First-principles data

[DFT (r2SCAN)] Pd5Al3 [Cmmm] (remark: without LO-TO splitting): highest zone-center phonon frequency = 359 cm⁻¹
[r2SCAN+rVV10] C7H5BrO3 [P-1]: calculated least direct gap = 2.86 eV
[DFT (r2SCAN)] TiW2Mn [F-43m]: colour CIELAB (L*) = 82, colour CIELAB (a*) = 0.00, colour CIELAB (b*) = 6, colour CIELAB (C*) = 6
[DFT (r2SCAN)] Cs3PbCd2Cl9 [P-3m1]: r2SCAN gap without the coupling = 2.61 eV
[r2SCAN shifted to the HSE06 gap] LiMnIrH6 [F-43m]: onset of direct absorption at 10 per μm = 4.60 eV, direct absorption at 589 nm = 0.00 per μm, efficiency of an ideal solar cell 0.5 μm thick by direct absorption = 0.0 %
[DFT-PBEsol] TaW5As6 [Amm2]: density of states within about 0.4 eV of the Fermi level = 0.559 states/eV per atom, energy of mixing from WAs and TaAs in the Cmcm structure = 11.15 meV/atom
[DFT (r2SCAN)] PuPt4Au [F-43m]: electrons per atom (filled shells, Au 5d) = 9.7, band centre from the Fermi level (filled shells, Au 5d) = -3.86 eV
[DFT (LDA)] LuNiSi2 [Cmcm]: calculated band gap = 0.00 eV
[hybrid DFT (HSE06)] non-crystalline Al50N50, Cu interstitial, mean over sites (remark: this method missed its lab check in oxides; a learned potential made the glass; often inside a band): vertical level above valence band (charge +1 to +2) = -0.42 eV, vertical level below conduction band (charge +1 to +2) = 3.96 eV
[DFT (r2SCAN)] HoNiSi2 [Cmcm]: bulk modulus = 135 GPa
[DFT (r2SCAN)] Zr6ZnSb2 [P-62m]: states at Fermi level with spin-orbit coupling = 0.45 per eV per atom
[r2SCAN+rVV10] non-crystalline Ge28Sb19Se27Te26 (remark: a learned potential made the glass; this method failed its lab check; its conductivities tend to be low): Allen-Feldman thermal conductivity (600 K) = 0.164 W/(m K)
[DFT-PBEsol] Ca2OsBiO6 [R-3], -2% biaxial strain in the (0001) plane: calculated band gap = 0.00 eV
[MACE-MPA-0+D3(BJ) (machine-learned potential)] LiAgO [F-43m]: lowest optical phonon at the zone centre (negative if imaginary) = 144.2 cm⁻¹
[DFT (r2SCAN)] RbCeRuH6 [F-43m]: calculated least direct gap = 0.92 eV
[DFT (r2SCAN)] CuCo4InSe8 [F-43m]: distance to the next valence band = 0.00 eV